Simulation summary

Crystal & Space group & System & Functional & Result \\
\hline
monoclinic CrNaBr4 & C2/m & - & r²SCAN+U+rVV10 & site moments (Cr) 2.92 μB \\
Sc3RuPt2Ga3 & P-62m & - & DFT (r2SCAN) & reflectance (450 nm) 46 %; reflectance (550 nm) 43 %; reflectance (633 nm) 47 %; reflectance (650 nm) 46 % \\
tetragonal MgCu2GeTe4 & I-42m & N atom occupying a Te lattice site & DD-RSH-CAM & transition level above valence band (0/-1) 0.05 eV; transition level below conduction band (0/-1) 1.05 eV \\
tetragonal Ir2NiFe & P4/mmm & - & DFT (r2SCAN) & formation energy -0.10 eV/atom \\